DFT results

At the r2SCAN+SOC level, electrons in the conduction band of Ba₃O₉Sc₂W [P3̄m1] shows a S (600 K, doping 1e+18 cm⁻³) of -733 μV K⁻¹, a S (600 K, doping 1e+19 cm⁻³) of -535 μV K⁻¹, a S (600 K, doping 1e+20 cm⁻³) of -342 μV K⁻¹ and a S (600 K, doping 1e+21 cm⁻³) of -158 μV K⁻¹.
At the r2SCAN+SOC level, electrons in Cd4ZnTe5 [R3m] shows a S (600 K, doping 1e+18 cm⁻³) of -295 μV K⁻¹, a S (600 K, doping 1e+19 cm⁻³) of -128 μV K⁻¹ and a S (600 K, doping 1e+20 cm⁻³) of -39 μV K⁻¹.
According to HSE06+SOC, holes in SbPO4 [P21/m] has a S (600 K, doping 1e+18 cm⁻³) of 659 μV K⁻¹, a S (600 K, doping 1e+19 cm⁻³) of 461 μV K⁻¹, a S (600 K, doping 1e+20 cm⁻³) of 268 μV K⁻¹ and a S (600 K, doping 1e+21 cm⁻³) of 115 μV K⁻¹.
At the r2SCAN+SOC level, hole transport in Ag₃Ga₂InSe₆ [I4̄] (remark: The undoped crystal's own electrons and holes change the coefficient by 10 μV/K or more up to 10¹⁹ per cm³ at 900 K, and the second set's often at heavier doping and lower temperature too. Those values, of which some even have their sign reversed, hang on the gap, and on giving electrons and holes the same relaxation time. r2SCAN usually makes a gap too narrow. HSE06 gives these bands a gap of 1.21 eV) shows a S (600 K, doping 1e+18 cm⁻³) of 594 μV K⁻¹, a S (600 K, doping 1e+19 cm⁻³) of 403 μV K⁻¹, a S (600 K, doping 1e+20 cm⁻³) of 224 μV K⁻¹ and a S (600 K, doping 1e+21 cm⁻³) of 92 μV K⁻¹.